DFT results

According to r²SCAN, RuPd4NiSi3 (Amm2) has a unit cell volume of 243.2 Å³, a number of formula units Z of 2 and a volume per atom of 13.51 Å³.
At the GGA-PBEsol level, MgTl2Br2Cl2 (I4/mmm, #139) shows a cell volume V of 396.0 Å³, a number of formula units Z of 2 and a volume per atom of 28.29 Å³.
According to HSE06+D3, Ir3PSe4 (Cc, #9) has a unit cell volume of 544.6 Å³ and a number of atoms in the cell of 32.
According to GFN1-xTB (tight binding), Sn9Si7 (P3m1, #156) has a cell volume V (16 atoms) of 450.6 Å³.
At the revPBE level, Pb3Si3N8 (R-3m, #166) shows a cell volume V (hexagonal axes, 42 atoms) of 508.2 Å³.
At the r2SCAN+rVV10 level, CsAgTe (Pmma) shows a cell volume V of 237.1 Å³, a number of formula units Z of 2 and a volume per atom of 39.52 Å³.
According to GGA-PBEsol, Ge5SSe2Te2 (Cm, #8) has a unit cell volume of 459.3 Å³ and a number of formula units Z of 2.
According to GGA-PBEsol, Mo2WAl (P2/m, #10) has a unit cell volume (Z = 1) of 60.97 Å³.
According to PBE+D3, rhombohedral antimony selenide has a cell volume V (hexagonal axes, 15 atoms) of 409.6 Å³.
According to r²SCAN, Al3CrLa2 (P63/mmc, #194) has a cell volume V of 270.5 Å³ and a number of atoms in the cell of 12.
According to LDA, AlB3N4 (Amm2) has a volume of the conventional unit cell of 307.3 Å³ and a number of atoms in the cell of 32.
At the RPBE level, CdHg2S3 (Imm2) shows a volume of the conventional unit cell of 323.6 Å³, a number of atoms in the cell of 12 and a volume per atom of 26.97 Å³.